N-type carriers in S1 Se1 Y1 (Immm, #71) was studied in HSE06 + spin-orbit coupling, where its highest power factor over relaxation time (300 K) equals 44 ×10¹⁰ W/(m K² s), its highest power factor over relaxation time (600 K) equals 91 ×10¹⁰ W/(m K² s) and its highest power factor over relaxation time (900 K) equals 120 ×10¹⁰ W/(m K² s).
Holes in S4 Sb1 Tl3 (P-1, #2) was studied in HSE06 + spin-orbit coupling, where its highest power factor over relaxation time (300 K) equals 11 ×10¹⁰ W/(m K² s), its highest power factor over relaxation time (600 K) equals 20 ×10¹⁰ W/(m K² s) and its highest power factor over relaxation time (900 K) equals 26 ×10¹⁰ W/(m K² s).
N-type carriers in ordered CuTe0.5Se1.5 (Cc, #9) was studied in HSE06 + spin-orbit coupling, where its highest power factor over relaxation time (300 K) equals 5.4 ×10¹⁰ W/(m K² s), its highest power factor over relaxation time (600 K) equals 16 ×10¹⁰ W/(m K² s) and its highest power factor over relaxation time (900 K) equals 25 ×10¹⁰ W/(m K² s).
Within hybrid DFT (HSE06), holes in DyAs (Fm-3m) is found to have a highest power factor over relaxation time (300 K) of 1.9 ×10¹⁰ W/(m K² s), a highest power factor over relaxation time (600 K) of 5.8 ×10¹⁰ W/(m K² s) and a highest power factor over relaxation time (900 K) of 10 ×10¹⁰ W/(m K² s).
Holes in Sc2 Te3 (C2/m, #12) was studied in r2SCAN + spin-orbit coupling (remark: The undoped crystal's own electrons and holes change the coefficient by 10 μV/K or more up to 10¹⁹ per cm³ at 300 K, up to 10²⁰ at 600 K and up to 10²⁰ at 900 K, and the second set's often at heavier doping and lower temperature too. Those values, of which some even have their sign reversed, hang on the overlap, and on giving electrons and holes the same relaxation time. r2SCAN can close a real gap. HSE06 gives these bands a gap of 0.22 eV), where its highest power factor over relaxation time (300 K) equals 2.6 ×10¹⁰ W/(m K² s), its highest power factor over relaxation time (600 K) equals 7.5 ×10¹⁰ W/(m K² s) and its highest power factor over relaxation time (900 K) equals 14 ×10¹⁰ W/(m K² s).
Holes in ScTaCo2Sb2 (Pmn21) was studied in HSE06 + spin-orbit coupling, where its highest power factor over relaxation time (with a coefficient of at least 100 microvolt per K, 300 K) equals 6.2 ×10¹⁰ W/(m K² s).
Holes in Ga3 Ru1 (P42/mnm, #136) was studied in HSE06 + spin-orbit coupling, where its highest power factor over relaxation time (with a coefficient of at least 100 microvolt per K, 600 K) equals 25 ×10¹⁰ W/(m K² s).
Holes in Mg1 P2 (Cmce, #64) was studied in HSE06 + spin-orbit coupling, where its highest power factor over relaxation time (300 K) equals 4.6 ×10¹⁰ W/(m K² s).